Computed values

GaAl$_3$N$_4$ (Pmn2$_1$) by r2SCAN meta-GGA (remark: signs depend on the cell's orientation) -> r$_{33}$^el 0.35 pm/V, r$_{23}$^el 0.10 pm/V, r$_{13}$^el 0.10 pm/V, r$_{42}$^el 0.09 pm/V, r$_{51}$^el 0.10 pm/V
Ag2TeSeS2 (Cc, monoclinic) by r2SCAN and r2SCAN+rVV10 (remark: signs depend on the cell's orientation) -> r$_{33}$^el 3.12 pm/V, r$_{23}$^el 1.53 pm/V, r$_{42}$^el 1.75 pm/V, r$_{31}$^el -3.76 pm/V, r$_{53}$^el -3.30 pm/V, r$_{13}$^el 1.37 pm/V
HfZrON$_2$ (I4mm) by r2SCAN meta-GGA (remark: signs depend on the cell's orientation) -> r$_{51}$^el -0.49 pm/V, r$_{33}$^el 0.53 pm/V, r$_{13}$^el -0.35 pm/V
W$_2$MoSe$_4$S$_2$ (P3m1) by r2SCAN and r2SCAN+rVV10 (remark: signs depend on the cell's orientation) -> r$_{33}$^el 0.59 pm/V, r$_{22}$^el 0.39 pm/V, r$_{51}$^el -0.18 pm/V, r$_{13}$^el -0.07 pm/V
AgTaWO$_6$ (R3) by r2SCAN meta-GGA (remark: signs depend on the cell's orientation) -> r$_{33}$^el 2.21 pm/V, r$_{51}$^el 1.74 pm/V, r$_{13}$^el 1.61 pm/V, r$_{22}$^el 0.93 pm/V, r$_{11}$^el 1.09 pm/V, r$_{41}$^el 0.00 pm/V
BaAu$_2$SnSeS$_3$ (P1) by r2SCAN and r2SCAN+rVV10 (remark: signs depend on the cell's orientation) -> r$_{22}$^el 1.94 pm/V, r$_{13}$^el -0.72 pm/V, r$_{11}$^el 0.69 pm/V, r$_{43}$^el -0.70 pm/V, r$_{23}$^el 0.47 pm/V, r$_{32}$^el -0.66 pm/V
Mg$_2$InSbO$_6$ (R3) by r2SCAN meta-GGA (remark: signs depend on the cell's orientation) -> r$_{13}$^el 0.12 pm/V, r$_{22}$^el -0.42 pm/V, r$_{11}$^el -0.31 pm/V, r$_{41}$^el 0.00 pm/V, r$_{51}$^el 0.12 pm/V, r$_{33}$^el 1.06 pm/V
MgGaAlSe4 (I-4) by r2SCAN and r2SCAN+rVV10 (remark: signs depend on the cell's orientation) -> r$_{41}$^el -2.28 pm/V, r$_{63}$^el -2.37 pm/V, r$_{13}$^el 0.26 pm/V, r$_{51}$^el 0.25 pm/V
Ba2BiInS5 (Cmc21) by r2SCAN and r2SCAN+rVV10 (remark: signs depend on the cell's orientation) -> r$_{51}$^el 0.56 pm/V, r$_{33}$^el -0.33 pm/V, r$_{42}$^el -0.52 pm/V, r$_{23}$^el -0.50 pm/V, r$_{13}$^el 0.46 pm/V
BaZnOTe (P63mc) by r2SCAN and r2SCAN+rVV10 (remark: signs depend on the cell's orientation) -> r$_{33}$^el -2.38 pm/V, r$_{13}$^el 0.17 pm/V, r$_{51}$^el 0.24 pm/V
MgCd4Se5 (R3m) by r2SCAN and r2SCAN+rVV10 (remark: signs depend on the cell's orientation) -> r$_{33}$^el 2.96 pm/V, r$_{22}$^el -2.35 pm/V, r$_{13}$^el -1.48 pm/V, r$_{51}$^el -1.50 pm/V
Ba$_4$Ta$_2$WO$_{12}$ (R3m) by r2SCAN meta-GGA (remark: signs depend on the cell's orientation) -> r$_{51}$^el -0.42 pm/V, r$_{22}$^el -0.31 pm/V, r$_{13}$^el -0.38 pm/V, r$_{33}$^el 0.44 pm/V
ZnGa$_2$Se$_2$S$_2$ (P1) by r2SCAN meta-GGA (remark: signs depend on the cell's orientation) -> r$_{52}$^el 2.61 pm/V, r$_{41}$^el 2.58 pm/V, r$_{63}$^el 2.67 pm/V, r$_{43}$^el 0.42 pm/V, r$_{32}$^el 0.39 pm/V, r$_{22}$^el 0.25 pm/V
La2GeMoO8 (I-4) by r2SCAN meta-GGA (remark: signs depend on the cell's orientation) -> r$_{41}$^el -0.82 pm/V, r$_{63}$^el -0.79 pm/V, r$_{51}$^el -0.07 pm/V, r$_{13}$^el -0.07 pm/V
CdZnS$_2$ (Pmn2$_1$) by r2SCAN meta-GGA (remark: signs depend on the cell's orientation) -> r$_{33}$^el 1.73 pm/V, r$_{13}$^el -0.76 pm/V, r$_{23}$^el -0.72 pm/V, r$_{51}$^el -0.74 pm/V, r$_{42}$^el -0.73 pm/V
cubic zinc telluride by r2SCAN and r2SCAN+rVV10 (remark: signs depend on the cell's orientation) -> r$_{41}$^el -3.47 pm/V